Compound & Space group & Theory & Remark & Result \\
\hline
zirconium selenide ZrSe$_3$ & #11 & GFN1-xTB (tight binding) & - & volume of the conventional unit cell 175.8 Å³; number of formula units Z 2 \\
lead mercury telluride PbHgTe$_2$ & #12 & r²SCAN & - & volume of the conventional unit cell (24 atoms) 759.8 Å³ \\
In$_6$AlN$_2$As$_5$ & #8 & PET-OMat-S (machine-learned potential) & - & volume of the conventional unit cell (28 atoms) 676.3 Å³ \\
HgSn2ZnO4 & P4/nmm & rVV10 & - & volume of the conventional unit cell 264.5 Å³; number of atoms in the cell 16 \\
In3GaAl2AsSb5 & P1 & MACE-MPA-0 (machine-learned potential) & - & volume of the conventional unit cell 378.9 Å³; number of formula units Z 1 \\
barium tantalum tin oxide Ba$_2$TaSnO$_6$ & #225 & SCAN+rVV10 & - & volume of the conventional unit cell (Z = 4) 593.3 Å³ \\
CuAu-I ordered InGaAs$_2$ & - & B3LYP & - & volume of the conventional unit cell 107.2 Å³; number of formula units Z 1; volume per atom 26.81 Å³ \\
strontium lead niobium oxide Sr$_2$PbNbO$_6$ & #87 & PBE & - & volume of the conventional unit cell 298.8 Å³; number of formula units Z 2 \\
Cs2NaTa3O9 & P-3m1 & r²SCAN+D3(BJ)-ATM & - & volume of the conventional unit cell (Z = 1) 199.3 Å³ \\
Zr6IrBi2 & P-62m & r²SCAN & - & volume of the conventional unit cell 203.8 Å³; number of atoms in the cell 9 \\
K$_2$UAsS$_5$ & #36 & r²SCAN+rVV10 & - & volume of the conventional unit cell (36 atoms) 982.1 Å³ \\
SrAg2Si2 & I4/mmm & PBEsol & - & volume of the conventional unit cell (Z = 2) 195.3 Å³ \\
In4Pd6SnPb & C2/m & r²SCAN+rVV10 & - & volume of the conventional unit cell 428.9 Å³; number of atoms in the cell 24 \\
NiAs-type NbS & P63/mmc & HSE06 & - & volume of the conventional unit cell 60.99 Å³; number of formula units Z 2 \\
calcium lanthanum silicide CaLa$_2$Si$_6$ & #191 & r²SCAN & - & volume of the conventional unit cell 192.1 Å³; number of atoms in the cell 9 \\
potassium sodium chromium chloride K$_3$NaCrCl$_6$ & #166 & PBEsol & - & volume of the conventional unit cell (hexagonal axes) 931.1 Å³; number of atoms in the cell 33 \\
Fe2Au3B & P21/m & r²SCAN & - & volume of the conventional unit cell 163.9 Å³; number of atoms in the cell 12; volume per atom 13.66 Å³ \\
SnNiSb & F-43m & r²SCAN & - & volume of the conventional unit cell (12 atoms) 250.9 Å³ \\
Nb$_2$PdSe$_2$S$_4$ & #12 & r²SCAN+rVV10 & - & volume of the conventional unit cell 365.6 Å³; number of formula units Z 2 \\
Pb2GeCl6 & P21/c & r²SCAN+rVV10 & - & volume of the conventional unit cell (36 atoms) 927.7 Å³; volume per atom 25.77 Å³ \\
ScZrNi2 & Fm-3m & AM05 & - & volume of the conventional unit cell (Z = 4) 249.3 Å³; volume per atom 15.58 Å³ \\
KVHFCl$_2$ & #47 & SevenNet-0 (machine-learned potential) & - & volume of the conventional unit cell 124.6 Å³; number of formula units Z 1 \\
orthorhombic-I ZrO2 & Pbca & r²SCAN & - & volume of the conventional unit cell 283.4 Å³; number of atoms in the cell 24 \\
intermetallic Fe$_8$Co$_5$Pd$_3$ & #35 & EAM (force field) & doubtful: it relaxed to a cell whose proportions differ from the given one's by over 8% & volume of the conventional unit cell 384.8 Å³; number of formula units Z 2 \\
intermetallic CaMgAg$_2$Al$_2$ & #164 & r²SCAN & - & volume of the conventional unit cell 125.6 Å³; number of atoms in the cell 6; volume per atom 20.93 Å³ \\
HfSnSSe$_3$ & #156 & PBE+D3(BJ) & - & volume of the conventional unit cell 144.9 Å³; number of formula units Z 1 \\
B2 InBi & - & PET-OMat-S (machine-learned potential) & - & volume of the conventional unit cell (Z = 1) 59.52 Å³ \\
K$_4$NaLiB$_2$P$_4$ & #8 & PBEsol & - & volume of the conventional unit cell 604.1 Å³; number of formula units Z 2 \\
BaGdPt2 & Pmmn & r²SCAN & - & volume of the conventional unit cell (Z = 2) 210.6 Å³ \\
intermetallic NbAgAu & #194 & r²SCAN-L & - & volume of the conventional unit cell 104.7 Å³; number of formula units Z 2; volume per atom 17.44 Å³ \\
intermetallic Li$_2$PdAl & #216 & PBEsol & - & volume of the conventional unit cell 220.0 Å³; number of formula units Z 4 \\
KNaBiNbO6 & F-43m & r²SCAN & - & volume of the conventional unit cell (Z = 4) 533.3 Å³ \\